Within HSEsol+SOC, ScIrCu (space group Cmcm) is found to have a cell volume of 187.7 Å³ and a number of formula units Z of 4.
ZnPbP2 (space group I-42d) was studied in SevenNet-l3i5+D3(BJ) (machine-learned potential), where its cell volume (Z = 4) equals 383.6 Å³.
RuNiGe2 (space group P21) was studied in PET-OMat-S (machine-learned potential), where its cell volume (Z = 2) equals 110.1 Å³ and its volume per atom equals 13.76 Å³.
Ru3Al5 (space group Amm2) was studied in PBEsol, where its cell volume (Z = 2) equals 225.3 Å³.
In3AlO6 (space group R3) was studied in PET-OMat-S (machine-learned potential), where its cell volume (hexagonal axes) equals 359.0 Å³, its number of formula units Z equals 3 and its volume per atom equals 11.97 Å³.
Within LDA, InBi (space group R-3m) is found to have a cell volume (hexagonal axes) of 166.3 Å³, a number of formula units Z of 3 and a volume per atom of 27.71 Å³.
Within r2SCAN, LiBaGaP2 (space group C2/m) is found to have a cell volume (Z = 4) of 443.8 Å³ and a volume per atom of 22.19 Å³.
Within r2SCAN, FrWCl7 (space group P21) is found to have a cell volume of 1153 Å³, a number of formula units Z of 4 and a volume per atom of 32.04 Å³.
Within PBE0, Na2BiOF5 (space group I4mm) is found to have a cell volume (18 atoms) of 325.0 Å³.
Within r2SCAN, Sr4ON2 (space group P4122) is found to have a cell volume (Z = 4) of 616.6 Å³ and a volume per atom of 22.02 Å³.
ZrTa2Ti3 (space group P4/mmm) was studied in HSE06, where its cell volume equals 112.3 Å³, its number of atoms in the cell equals 6 and its volume per atom equals 18.72 Å³.
Within WC, anatase titanium dioxide is found to have a cell volume (Z = 4) of 136.7 Å³.
Sr7LaBi16O48 (space group P-31m) was studied in HSE06, where its cell volume (Z = 1) equals 1146 Å³.
TaNF (space group P21/c) was studied in r2SCAN, where its cell volume equals 148.7 Å³, its number of formula units Z equals 4 and its volume per atom equals 12.39 Å³.
Within LDA, SnGeTe2 (space group R3m) is found to have a cell volume (hexagonal axes) of 331.0 Å³ and a number of formula units Z of 3.
Within AM05, ordered In0.5Al1.5NP (space group P3m1) is found to have a cell volume of 128.4 Å³, a number of atoms in the cell of 8 and a volume per atom of 16.05 Å³.